Computed values

r2SCAN+rVV10 predicts that the (001) surface of LaAgSb2 in P4/nmm (ending in La over Sb) has a work function of 2.60 eV.

r2SCAN meta-GGA predicts that orthorhombic copper germanium selenide has a lattice constant a of 3.987 Å, a lattice constant b of 11.72 Å, a lattice constant c of 5.538 Å, a density of 5.602 g/cm³, a mean distance to the nearest neighbour of 2.386 Å and a shortest distance from Ge to its first shell of neighbours of 2.376 Å. In the lab, it shows a = 5.589, c = 5.485 Å (298 K, on the paper's own axes) and a density of 5.57 g/cm³.

r2SCAN with HSE06 band edges predicts that Be on B's site in Sr7Zr(BO3)6 in R-3 (in the growth that favours it most) has a formation energy with Fermi level at valence band top (charge +1) of 1.86 eV, a formation energy with Fermi level at valence band top (charge 0) of 2.50 eV and a formation energy with Fermi level at valence band top (charge -1) of 4.00 eV.

r2SCAN meta-GGA gives Y4GaSi3 in Pmm2 a volume of 22.3 Å³ per atom.